triclinic VWO4 [P-1, no. 2] by r2SCAN+U → magnetic moment 0.00 μB/formula unit
cubic CoPt3 [Pm-3m, no. 221] by rev-vdW-DF2 → total spin moment 2.87 μB/formula unit